DFT results

Calculations on KSr₃RhO₆ in R-3c with r²SCAN yield a gap slope with pressure of -17.5 meV/GPa, a theoretical gap slope with log volume of 1.48 eV, a theoretical least direct gap slope with log volume of 1.63 eV, a log moment slope with log volume of 0.29 and a hydrostatic bulk modulus of 84.7 GPa.